- orthorhombic Rb₂Se₃ in Cmc2₁: r²SCAN+rVV10 cell volume V 660.8 Å³, number of formula units Z 4
- Zn3S2Te in I-4m2: r²SCAN-L cell volume 268.3 Å³, number of formula units Z 2, volume per atom 22.36 Å³
- tetragonal BiPd₂F₁₁ in I4/mcm: r2SCAN unit cell volume 790.7 Å³, number of atoms in the cell 56
- tetragonal Ca₂MgRh₄Ge₃ in P4̄m2: r2SCAN unit cell volume 180.1 Å³, number of atoms in the cell 10
- tetragonal Gd₂O₂Te in I4/mmm: r2SCAN volume of the unit cell 198.2 Å³, number of formula units Z 2
- monoclinic Ag₂ZnGeSeTe₃ in Cm: r2SCAN volume of the unit cell (16 atoms) 465.5 Å³
- tetragonal Sc₅ZrNi₄ in P4/mmm: r2SCAN volume of the conventional unit cell (10 atoms) 172.1 Å³
- NaAgSnSe2 in P21/m: HSEsol conventional cell volume (10 atoms) 241.5 Å³
- cubic Mn₃GeB in Pm3̄m: r2SCAN cell volume (5 atoms) 69.05 Å³
- tetragonal Cs₂SrCl₄ in I4/mmm: r²SCAN+rVV10 conventional cell volume 537.7 Å³, number of atoms in the cell 14
- trigonal KNbF₆ in P3̄1c: r2SCAN volume of the unit cell (Z = 2) 302.7 Å³, volume per atom 18.92 Å³
- hexagonal CaNi₂Al₃ in P6/mmm: r2SCAN conventional cell volume (Z = 1) 96.72 Å³, volume per atom 16.12 Å³
- In2CF2 in P-3m1: HISS+SOC conventional cell volume (5 atoms) 63.93 Å³
- triclinic C₁₇H₁₄O in P1̄: r²SCAN+rVV10 volume of the unit cell (Z = 2) 585.6 Å³, volume per atom 9.150 Å³
- orthorhombic ordered In₀.₅Al₀.₅P₀.₅Sb₀.₅ in Pmm2: PBE unit cell volume (4 atoms) 111.8 Å³, volume per atom 27.96 Å³
- monoclinic CaLaMgTaO₆ in Pc: r2SCAN volume of the conventional unit cell (20 atoms) 246.6 Å³
- tetragonal CaTc₂Si₂ in I4/mmm: r2SCAN conventional cell volume (10 atoms) 173.8 Å³, volume per atom 17.38 Å³
- hexagonal Sb2Te in P-3m1: vdW-DF unit cell volume 333.8 Å³, number of atoms in the cell 9
- TlSe-type KInS₂ in I4/mcm: PBEsol unit cell volume 396.0 Å³, number of formula units Z 4
- GeZr2TiO8 in I-4: WC cell volume 254.1 Å³, number of atoms in the cell 24, volume per atom 10.59 Å³
- trigonal ordered In₀.₅Ga₀.₅S₀.₅Se₀.₅ in P3m1: r²SCAN+D3(BJ) volume of the conventional unit cell 101.2 Å³, number of atoms in the cell 4
- CrS in P63/mmc: MS-PBEl (remark: not the ground state) conventional cell volume 67.04 Å³, number of atoms in the cell 4, volume per atom 16.76 Å³
- dhcp Al: PBE volume of the unit cell 66.01 Å³, number of atoms in the cell 4
- orthorhombic Ba₃Ti₂SnO₉ in Cmm2: SevenNet-l3i5 (machine-learned potential) volume of the conventional unit cell (Z = 2) 415.3 Å³
- rhombohedral Pt₂Bi₃ in R3̄c: r²SCAN+rVV10 volume of the unit cell (hexagonal axes) 767.1 Å³, number of formula units Z 6
- trigonal RbAgPuCl₆ in P3̄1c: r²SCAN+U volume of the unit cell 608.4 Å³, number of formula units Z 2, volume per atom 33.80 Å³
- rhombohedral AlBN₂ in R3m: LDA unit cell volume (hexagonal axes) 96.22 Å³, number of atoms in the cell 12, volume per atom 8.019 Å³
- orthorhombic EuFeCo₄ in Immm: PBE+U unit cell volume (24 atoms) 351.4 Å³, volume per atom 14.64 Å³
- cubic Zr₄Co₄BiSb₃ in P4̄3m: PET-OMat-S (machine-learned potential) unit cell volume 230.1 Å³, number of formula units Z 1
- Zr3CCl4 in P3m1: vdW-DF3-opt2 cell volume (8 atoms) 154.1 Å³
- β-TaNO in P21/c: MACE-MPA-0 (machine-learned potential) unit cell volume 130.4 Å³, number of atoms in the cell 12
- fluorite TiO₂: Buckingham (force field) unit cell volume (Z = 4) 111.0 Å³